| compound | space group | method | result |
|---|---|---|---|
| Ca-Cr-Al compound Ca$_{2}$CrAl$_{3}$ | P6$_{3}$/mmc | r2SCAN meta-GGA | calculated energy gap 0.00 eV |
| Hf-Zr-Pd compound HfZrPd | P4/nmm | r2SCAN meta-GGA | Hf-site V$_{zz}$ 9.49 ×10²¹ V/m²; asymmetry parameter of the electric field gradient at Hf 0.00; unsigned quadrupole coupling constant (QCC) of Hf 774 MHz; frequency of the uppermost Hf NQR line 166 MHz; Zr-site V$_{zz}$ 2.99 ×10²¹ V/m²; asymmetry parameter of the electric field gradient at Zr 0.00 |
| Na2Mg5Al18O32F2 | C2/m | r2SCAN meta-GGA | volumetric mass density 3.52 g/cm^3; energy relative to competing phases 35 meV per atom; cohesion energy 6.06 eV/atom |
| Mn-Cu-In compound MnCu$_{4}$In | P6$_{3}$mc | r²SCAN+DMFT at 600 K with a fixed double counting | minimum of the magnetic-ion character at the VBM and at the CBM (DMFT, 0 if gapless or if the gap is set by a wide band) 0.00 %; mean long-time local moment on manganese in dynamical mean-field theory 3.71 μ_B |